DFT results

VFeAs2 in P21/m, interstitial H / r2SCAN meta-GGA / single-atom hydrogen binding energy in the host: -0.60 eV / effective volume of one added hydrogen atom: -1.4 Å^3 / H-induced change in net cell magnetic moment (one atom added): 0.20 μ_B / loss of net moment upon insertion of a single hydrogen atom: -0.20 μ_B